Simulation summary

DFT-PBEsol gives Ni3Sn-type Mn3Sn a DOS near E_F (about ±0.2 eV) of 1.043 states/eV per atom, a DOS spin polarization near E_F of 23.30 %, a G_H of 77.78 GPa, an aggregate Young's modulus Y (VRH) of 202.8 GPa, a C11 of 277.3 GPa and a C12 of 129.9 GPa.

DFT-PBEsol predicts that Hf2V3Pt (R-3m) (ε_[0001] = +1.5%, uniaxial) has a DOS near E_F (about ±0.2 eV) of 0.787 states/eV per atom, a total energy per atom referenced to zero strain of 2.448 meV/atom and a σ_uniaxial (tensile > 0) of 3.467 GPa.

BEEF-vdW predicts that IrGe2 (Fm-3m) has a DOS near E_F (about ±0.2 eV) of 0.419 states/eV per atom, a Fermi-surface average of v_F of 7.185 10⁵ m/s, a G_H of 22.67 GPa, an aggregate Young's modulus Y (VRH) of 64.26 GPa, a C11 of 156.1 GPa and a C12 of 115.7 GPa.

DFT-PBEsol predicts that TiAg5 (Cmmm) has a DOS near E_F (about ±0.2 eV) of 0.789 states/eV per atom, a DOS spin polarization near E_F of 31.39 %, a G_H of 37.02 GPa, an aggregate Young's modulus Y (VRH) of 100.7 GPa, a largest atomic spin magnetic moment of 0.787 μ_B and a Poisson's ratio (Voigt–Reuss–Hill average) of 0.360.

r2SCAN+rVV10 predicts that a (10-10)-oriented surface of CoPt2Ni3 (P-3m1) (film thickness 6.8 Å) has a DOS near E_F (about ±0.2 eV) of 0.933 states/eV per atom, a DOS spin polarization near E_F of -61.30 % and a largest atomic spin magnetic moment of 2.193 μ_B.

LDA (VWN) predicts that Ru6PtNi2 (P-3m1) has a DOS near E_F (about ±0.2 eV) of 1.282 states/eV per atom.

DFT-r2SCAN predicts that TiTaCu5Pt (Pmm2) has a DOS near E_F (about ±0.2 eV) of 0.666 states/eV per atom.

DFT (LDA) gives Ti5CN4 (P-6m2) a DOS near E_F (about ±0.2 eV) of 0.926 states/eV per atom and a largest atomic spin magnetic moment of 0.000 μ_B.

DFT-r2SCAN gives Ru7RhNi2 (P3m1) a DOS near E_F (about ±0.2 eV) of 0.944 states/eV per atom.

BEEF-vdW gives Sb2Al2PAs3 (R3m) a DOS near E_F (about ±0.2 eV) of 0.374 states/eV per atom.

optB88-vdW predicts that the (100) surface of Zr5Ru (C2/m) (20.5 Å film) has a DOS near E_F (about ±0.2 eV) of 1.221 states/eV per atom.

HISS+SOC predicts that Sc2TaC2 (C2/c) ((001) biaxial strain, ε = -2%) has a DOS near E_F (about ±0.2 eV) of 0.233 states/eV per atom, a total energy per atom referenced to zero strain of 13.92 meV/atom and a ⟨σ_∥⟩ (tension positive) of -8.053 GPa.

DFT-HSE06 gives D022 niobium trialuminide (I4/mmm) ((110) biaxial strain, ε = -1%) a DOS near E_F (about ±0.2 eV) of 0.115 states/eV per atom, a total energy per atom referenced to zero strain of 3.557 meV/atom and a ⟨σ_∥⟩ (tension positive) of -3.704 GPa.

DFT-PBEsol predicts that NbAu (P4/mmm) ((001) biaxial strain, ε = -1%) has a DOS near E_F (about ±0.2 eV) of 0.868 states/eV per atom, a Fermi-surface average of v_F of 5.451 10⁵ m/s and a ⟨σ_∥⟩ (tension positive) of -1.893 GPa.

rev-vdW-DF2 predicts that Hf2ZrPb3 (Cmmm) has a DOS near E_F (about ±0.2 eV) of 0.457 states/eV per atom.

rSCAN predicts that NiRhAl2 (Fm-3m) has a DOS near E_F (about ±0.2 eV) of 0.589 states/eV per atom and a Fermi-surface average of v_F of 5.061 10⁵ m/s.